First-principles data

compound & space group & method & cell volume V (Z = 1) [Å³] \\
\hline
cubic cesium cadmium trichloride & Pm-3m, cubic & PET-OMat-S (machine-learned potential) & 151.5 \\